DFT results

Crystal & Space group & Functional & Remark & Total magnetic moment [μB/formula unit] \\
\hline
Cu3FeS4 & P-43m & DFT-r2SCAN & - & 3.00 \\
K$_2$PtI$_4$ & P4/mmm, No. 123 & DFT-r2SCAN & - & 0.00 \\
Fe$_8$Co$_7$Pt & P4/mmm, No. 123 & DFT-r2SCAN & another spin order may be lower & 37.15 \\
NiO & Fm-3m & DFT-PBE & not the ground state; doubtful & 1.76 \\
MgTi$_3$ & P6$_3$/mmc, No. 194 & DFT-PBEsol & - & 0.00 \\
Ti$_5$Mn$_4$Ru & P4/mmm, No. 123 & DFT-PBEsol & - & 2.22 \\
Cd2Fe(CN)6 & P-31m & DFT-r2SCAN & - & 0.00 \\
La2NiI & Pnma & r2SCAN+rVV10 & - & 0.42 \\
Ga4Al & R-3 & DFT-r2SCAN & - & 0.00 \\
layered perovskite Sr2RuO4 & I4/mmm & r2SCAN+D3 & - & 2.00 \\
SrCoInO$_6$ & P-31c, No. 163 & DFT-r2SCAN & doubtful: two programs disagree under PBEsol; another spin order may be lower & 4.00 \\
CrAu$_3$ & I4/mmm, No. 139 & PBEsol+SOC & - & 0.00 \\
MgCdTi$_2$O$_6$ & R3, No. 146 & DFT-HSE06 & - & 0.00 \\
TiNbB$_2$ & Cmcm, No. 63 & DFT-r2SCAN & - & 0.00 \\
Sc$_2$IrCoO$_6$ & P4mm, No. 99 & DFT (LDA) & - & 0.31 \\
TiCo2Sn & I4/mmm & DFT-PBEsol & another spin order may be lower & 1.99 \\